[r2SCAN+rVV10 with HSE06 band edges] Nb₃Sn (110) contact to InSb (110) (remark: this method failed a lab check: a barrier's change between two metals on one substrate): Schottky barrier to the conduction band = -0.36 eV, Schottky barrier to the valence band = 0.45 eV
[r2SCAN with HSE06 band edges] YNi3 on 6H-SiC(000-1) (remark: this method failed its lab check): Schottky barrier to the conduction band = 0.81 eV, Schottky barrier to the valence band = 2.10 eV
[r2SCAN+rVV10 with HSE06 band edges] TiN(001) on MgAl2O4(001) (spinel structure): Schottky barrier to the conduction band = 2.07 eV
[r2SCAN+rVV10 with HSE06 band edges] Fm-3m Fe3Si(111) on P63/mmc InSe(0001) (remark: this method failed a lab check: a barrier's change between two metals on one substrate): Schottky barrier to the conduction band = 0.96 eV, Schottky barrier to the valence band = 0.16 eV
[r2SCAN+rVV10 with HSE06 band edges] Pd (111) contact to Na₃P (0001) (remark: this method failed a lab check: a barrier's change between two metals on one substrate): Schottky barrier to the conduction band = -0.172 eV, Schottky barrier to the valence band = 1.33 eV
[r2SCAN with HSE06 band edges] ZnO (0001) covered by Pt₂Sn₃ (remark: this method failed its lab check): Schottky barrier to the conduction band = -0.10 eV, Schottky barrier to the valence band = 2.60 eV
[r2SCAN+rVV10 with HSE06 band edges] Ni₂Si (100) contact to SrZnF₄ (112) (remark: this method failed a lab check: a barrier's change between two metals on one substrate): Schottky barrier to the conduction band = 2.05 eV, Schottky barrier to the valence band = 5.61 eV
[r²SCAN] Cl interstitial at the C49-TiSi₂(131)/Si(111) interface, 1.3×10¹⁴ per cm² (remark: another sort of site lies lower; a lone dopant may differ; an idealized interface; this method failed its lab check): Schottky barrier height for electrons, φBn = 0.31 eV, ΦBp = 0.47 eV